Q: What does r2SCAN meta-GGA give for Ca4MnO5 (R-3m)?
A: The unit-cell volume (hexagonal axes) is 393.9 Å³, the number of formula units Z is 3 and the volume per atom is 13.13 Å³.

Q: What does PBEsol+D3(BJ) give for AgCuBi (I4/mmm)?
A: The unit-cell volume (Z = 4) is 222.8 Å³.

Task: estimate the r2SCAN meta-GGA result for CaZnAl3 (I4mm).
Answer: unit-cell volume (Z = 2) 196.6 Å³

Q: What does r²SCANh give for Al2SiTe (I-42d)?
A: The unit-cell volume is 420.6 Å³, the number of atoms in the cell is 16 and the volume per atom is 26.29 Å³.

Task: estimate the MACE-MPA-0 (machine-learned potential) result for LaHgHfSb₃ (P2₁/m).
Answer: unit-cell volume (Z = 2) 333.9 Å³ and volume per atom 27.82 Å³

Task: estimate the r2SCAN meta-GGA result for Mg₃Cd₃Se₂Te₄ (P3m1).
Answer: unit-cell volume 383.9 Å³ and number of formula units Z 1

Task: estimate the GGA-PBEsol result for Cu₂AuBiSe₄ (I4̄2m).
Answer: unit-cell volume (16 atoms) 386.1 Å³

Q: What does r²SCAN+rVV10 give for RaThF₆ (R3̄m)?
A: The unit-cell volume (hexagonal axes) is 427.2 Å³ and the number of atoms in the cell is 24.